Computed values

Within DFT (r2SCAN), Nb5Cu4Ge4 [I4/m] is found to have a Nb 4d partial density of states at the Fermi level per eV per Nb atom of 0.54, a Cu 3d partial density of states at the Fermi level per eV per Cu atom of 0.079, a Ge 4s partial density of states at the Fermi level per eV per Ge atom of 0.010 and a Ge 4p partial density of states at the Fermi level per eV per Ge atom of 0.10.
Sr3FeBi2O9 [P-3m1, trigonal] was studied in DFT (PBEsol), where its heat of formation equals -1.85 eV per atom.
Y2Ni5Zn5 [Pmmm, orthorhombic] was studied in DFT (r2SCAN), where its DOS at EF equals 0.54 per eV per atom.
Within hybrid DFT (HSE06), a C_P center in InSiP3 [Pnma, orthorhombic] (Wyckoff position 4c at (0.13, 0.25, 0.1)) is found to have a (0/-) defect level above the top of the valence band of 0.02 eV and a (0/-) defect level below the bottom of the conduction band of 0.49 eV.
Within DFT (PBEsol), Ba2NiHg [R3m, rhombohedral] is found to have a mean density of states in a window of roughly ±0.2 eV centred on EF of 0.871 states/eV per atom, a Fermi-surface average of vF of 3.049 10⁵ m/s, a G_Hill of 4.10 GPa, an E_VRH of 11.44 GPa, an elastic stiffness c11 of 35.96 GPa and an elastic stiffness c12 of 30.53 GPa.
NaBa2O6I [Fm-3m, cubic] was studied in hybrid DFT (HSE06), where its mean atomic volume equals 14.5 A^3/atom.
Nb3As [P42/n, tetragonal] was studied in r2SCAN+rVV10, where its average surface energy γ_avg of the Wulff particle equals 2.26 J/m^2, its percentage area of the main crystallographic form in the equilibrium habit equals 38 %, its flatness of the Wulff polyhedron equals 1, its elongation of the Wulff shape equals 1.16, its sphericity of the equilibrium crystal shape equals 0.94 and its E_f of a 5 nm nanoparticle equals -0.217 eV per atom.
an orthorhombic SrCaSi(100)/cubic ZnTe(110) junction was studied in r2SCAN+rVV10 with HSE06 band edges, where its valence-band offset (SrCaSi minus ZnTe) equals 0.635 eV and its conduction-band offset (SrCaSi minus ZnTe) equals -0.558 eV.
Within DFT (r2SCAN), NiAu6Zn2 [C2/m, monoclinic] is found to have a N(EF) including spin-orbit coupling of 0.31 per eV per atom.
Within LDA+U, Fe2BiSbO8 [Immm, orthorhombic] (remark: not the ground state) is found to have a net spin moment of 0.83 Bohr magnetons per atom.
Within DFT (r2SCAN), the (331) surface plane of MnZn2 [Fd-3m, cubic] is found to have a vacuum work function of 4.02 eV.
NaCa2PuBr8 [P2/m, monoclinic] was studied in r2SCAN+U, where its main component Vzz of the EFG tensor at Na equals -0.25 ×10²¹ V/m², its (Vxx − Vyy)/Vzz at the Na site equals 0.51, its Na quadrupolar coupling constant CQ (absolute value) equals 0.634 MHz, its highest nuclear quadrupole resonance frequency of sodium equals 0.330 MHz, its main component Vzz of the EFG tensor at Ca equals -0.67 ×10²¹ V/m² and its (Vxx − Vyy)/Vzz at the Ca site equals 0.45.